DFT results

Formula & Symmetry & Method & Volume of the conventional unit cell [Å³] & Number of formula units Z & Volume per atom [Å³] \\
\hline
Ba2In5Al3 & P-4m2 & PBEsol & 265.5 & 1 & 26.55 \\